DFT results

MgInAlO4 (Imma) | SevenNet-0+D3(BJ) (machine-learned potential) | conventional cell volume 316.5 Å³ | number of atoms in the cell 28 | volume per atom 11.30 Å³